| compound | space group | theory | result |
|---|---|---|---|
| V3Co6ZnGa2 | Immm | DFT-r2SCAN | unit cell volume (24 atoms) 278.8 Å³ |
| Sc4RuPd2Zn | C2/m | DFT-HSE06 | volume of the conventional unit cell 283.6 Å³; number of atoms in the cell 16 |